Computed values

Ca6MgNi2 [Immm, #71] by DFT-r2SCAN -> total magnetic moment 0.00 μB per formula unit
La2AlRuO6 [P2_1/c, #14] by DFT-r2SCAN (remark: the magnetic order is undecided) -> total magnetic moment 1.0 μB per formula unit
chalcopyrite zinc silicon nitride by DFT-r2SCAN -> total magnetic moment 0.00 μB per formula unit
Sr2SnS4 [Ama2, #40] by r²SCAN+rVV10 -> total magnetic moment 0.00 μB per formula unit
La2Be2GeO7 [P-421m] by DFT-r2SCAN -> total magnetic moment 0.00 μB per formula unit
Cd3Ta(H2PO3)8·4H2O [P1, #1] by r²SCAN+rVV10 (remark: the magnetic order is undecided) -> total magnetic moment 3.00 μB per formula unit
Ba2SnS4 [P2_1/c, #14] by DFT-HSE06 -> total magnetic moment 0.00 μB per formula unit
Fe2PtGa [P4/mmm, #123] by DFT-r2SCAN -> total magnetic moment 5.63 μB per formula unit